1. NaYSi4 (I-4m2, #119), (112) slab: DFT (r2SCAN) workfunction 4.0 eV
2. TiNi5Cu2 (I4/mmm, #139), (100) slab, 9.0 Å thick film: hybrid DFT (HSE06) workfunction 4.5 eV
3. Zr3Hg2C2 (R-3m, #166), (0001) slab: DFT (r2SCAN) workfunction 4.0 eV
4. Sr2ZnRuO6 (C2/m, #12), (001) slab, outermost layer O, subsurface Sr: DFT (r2SCAN) workfunction 4.4 eV
5. clathrate-I Na4Si23, (100) slab, outermost layer Na (out of Na3Si6), subsurface 2 Si: DFT (r2SCAN) workfunction 3.3 eV
6. Y3PBi2 (P-3m1, #164), (10-10) slab, 7.3 Å thick film: DFT (PBEsol) workfunction 3.2 eV
7. Mn2B5 (C2/m, #12), (11-2) slab, treated as non-magnetic: DFT (PBEsol) workfunction 5.2 eV
8. Ni5Ge (Cmme, #67), (111) slab: DFT (r2SCAN) workfunction 4.6 eV
9. orthorhombic Y3Ge5, (010) slab: DFT (r2SCAN) workfunction 4.0 eV
10. Y5Al (P4/mmm, #123), (101) slab, outermost layer Y, subsurface Y and YAl: DFT (r2SCAN) workfunction 3.0 eV
11. CrAu4 (I4/m, #87), (301) slab: DFT (r2SCAN) workfunction 4.7 eV
12. Y2CoAg (P4/mmm, #123), (110) slab, 4.7 Å thick film: hybrid DFT (HSE06) (remark: doubtful) workfunction 2.9 eV
13. K2Pt2Sn (Immm, #71), (001) slab: r2SCAN+rVV10 workfunction 1.5 eV
14. CrRu5Al4 (P4/mmm), (110) surface, 8.4 Å film: r2SCAN+rVV10 workfunction 4.9 eV
15. La3Co2Ga3 (C2/m, #12), (20-1) slab, outermost layer LaGa, subsurface Co: DFT (r2SCAN) workfunction 3.2 eV
16. MnAl9Si2 (P-3m1, #164), (01-14) slab: DFT (r2SCAN) workfunction 4.2 eV
17. V5Rh3 (P-4m2, #115), (112) slab: DFT (r2SCAN) workfunction 4.2 eV
18. ordered Ba0.5Ca0.5Al4 (P4/mmm, #123), (113) slab: DFT (r2SCAN) workfunction 3.6 eV
19. Sc5Si3 (I4/mcm, #140), (101) slab, 9.5 Å thick film: DFT (r2SCAN) workfunction 3.4 eV
20. tetragonal Rh2MnSb, (101) slab, outermost layer a half layer of Sb, subsurface Rh: DFT (r2SCAN) workfunction 4.6 eV
21. Sr2YbReO6 (Fm-3m, #225), (111) slab, outermost layer SrO3, subsurface Re: DFT (r2SCAN) workfunction 2.7 eV
22. ScHf2Sb (I-4, #82), (001) slab: DFT (r2SCAN) workfunction 3.7 eV
23. CuSb (P63/mmc, #194), (10-10) slab: DFT (r2SCAN) workfunction 4.5 eV
24. TaWB (Cmcm), (110) surface, ending in W over B: DFT (r2SCAN) workfunction 4.2 eV